TiNiPdIn [F4̄3m, #216] | r²SCAN | ε1 at 633 nm 5.0 | absorptive part ε2 of the complex permittivity for 633 nm light 21
MgPd₄In₃ [I4/mmm, #139] | r²SCAN | ε1 at 633 nm -6.4 | absorptive part ε2 of the complex permittivity for 633 nm light 3.2